Simulation summary

According to DFT (LDA), AuTi2As3 (P-4m2) has a unit cell volume (Z = 1) of 99.34 Å³.
According to DFT (r2SCAN), Co5Mo (Cmmm, orthorhombic) has a conventional cell volume of 136.2 Å³ and a number of atoms in the cell of 12.
According to revPBE+D3, Na2MoO4 (Fd-3m) has a unit cell volume of 758.2 Å³ and a number of atoms in the cell of 56.
According to hybrid DFT (HSE06), ZnHg2Cd3S6 (P3m1, trigonal) has a unit-cell volume of 297.5 Å³, a number of atoms in the cell of 12 and a volume per atom of 24.79 Å³.
According to PET-OMAD-S (machine-learned potential), cubic BaTiO3 (Pm-3m) has a cell volume (Z = 1) of 62.78 Å³ and a volume per atom of 12.56 Å³.
At the DFT-PBE level, B1 indium nitride shows a unit cell volume (8 atoms) of 104.4 Å³.
According to r2SCAN+rVV10, TaLaCa2O6 (R-3, rhombohedral) has a volume of the conventional unit cell (hexagonal axes, 30 atoms) of 429.6 Å³.
At the HSE06+D3(BJ) level, Nb2CdCl6 (C2/m) shows a conventional cell volume (18 atoms) of 372.4 Å³.
According to MACE-MPA-0 (machine-learned potential), ZnLi2Ge (F-43m, cubic) has a volume of the conventional unit cell of 233.0 Å³ and a number of atoms in the cell of 16.
At the DFT-PBE level, iridium monosilicide (Cmcm, orthorhombic) shows a volume of the conventional unit cell (8 atoms) of 110.1 Å³.
At the DFT-PBE level, AgCs3S (Pm-3m, cubic) shows a cell volume V of 304.4 Å³ and a number of formula units Z of 1.
At the r2SCAN+SOC level, Mo2Ta (P4/mmm, tetragonal) shows a unit cell volume (Z = 2) of 97.76 Å³.
According to DFT-PBE, CuAgO (Cmme, orthorhombic) has a unit cell volume of 188.8 Å³ and a number of atoms in the cell of 12.
At the r2SCAN+U+rVV10 level, Cu15O8 (R-3m, rhombohedral) shows a volume of the unit cell (hexagonal axes, Z = 3) of 889.4 Å³.
According to DFT-PBE, NiZr2 (I4/mcm, tetragonal) has a volume of the conventional unit cell (12 atoms) of 221.4 Å³.
At the DFT (LDA) level, InScY2N4 (Pmmm, orthorhombic) shows a volume of the conventional unit cell of 102.9 Å³ and a number of formula units Z of 1.